{"formula": "VScO₃", "sg": "No. 148", "xc": "r²SCAN+U", "square root of the per-axis mean-square displacement (MSD) of Sc at 0 K [Å]": 0.040, "square root of the per-axis mean-square displacement (MSD) of V at 0 K [Å]": 0.037, "square root of the per-axis mean-square displacement (MSD) of O at 0 K [Å]": 0.054}
{"formula": "B1 GaN", "xc": "r²SCAN", "square root of the per-axis mean-square displacement (MSD) of Ga at 0 K [Å]": 0.036, "square root of the per-axis mean-square displacement (MSD) of N at 0 K [Å]": 0.054}
{"formula": "BiGaNi₂Zr₂", "sg": "No. 122", "xc": "r²SCAN", "square root of the per-axis mean-square displacement (MSD) of Zr at 0 K [Å]": 0.035, "square root of the per-axis mean-square displacement (MSD) of Ni at 0 K [Å]": 0.040, "square root of the per-axis mean-square displacement (MSD) of Ga at 0 K [Å]": 0.040, "square root of the per-axis mean-square displacement (MSD) of Bi at 0 K [Å]": 0.028}
{"formula": "Ir₇Er₄Ge₆", "sg": "No. 229", "xc": "r²SCAN", "square root of the per-axis mean-square displacement (MSD) of Er at 0 K [Å]": 0.033, "square root of the per-axis mean-square displacement (MSD) of Ir at 0 K [Å]": 0.028, "square root of the per-axis mean-square displacement (MSD) of Ge at 0 K [Å]": 0.036}
{"formula": "Zn2GeS4", "sg": "I-42m", "xc": "r²SCAN", "square root of the per-axis mean-square displacement (MSD) of Zn at 0 K [Å]": 0.048, "square root of the per-axis mean-square displacement (MSD) of Ge at 0 K [Å]": 0.041, "square root of the per-axis mean-square displacement (MSD) of S at 0 K [Å]": 0.052}
{"formula": "Pb₃Zr₅Si", "sg": "No. 193", "xc": "r²SCAN", "square root of the per-axis mean-square displacement (MSD) of Zr at 0 K [Å]": 0.038, "square root of the per-axis mean-square displacement (MSD) of Pb at 0 K [Å]": 0.031, "square root of the per-axis mean-square displacement (MSD) of Si at 0 K [Å]": 0.049}
{"formula": "Zr₂Sb", "sg": "No. 139", "xc": "r²SCAN", "square root of the per-axis mean-square displacement (MSD) of Zr at 0 K [Å]": 0.039, "square root of the per-axis mean-square displacement (MSD) of Sb at 0 K [Å]": 0.034}
{"formula": "EuPS₃", "sg": "No. 14", "xc": "r²SCAN", "square root of the per-axis mean-square displacement (MSD) of Eu at 0 K [Å]": 0.041, "square root of the per-axis mean-square displacement (MSD) of P at 0 K [Å]": 0.047, "square root of the per-axis mean-square displacement (MSD) of S at 0 K [Å]": 0.056}
{"formula": "Cs2PtH4", "sg": "P42/mnm", "xc": "r²SCAN", "square root of the per-axis mean-square displacement (MSD) of Cs at 0 K [Å]": 0.053, "square root of the per-axis mean-square displacement (MSD) of Pt at 0 K [Å]": 0.044, "square root of the per-axis mean-square displacement (MSD) of H at 0 K [Å]": 0.154}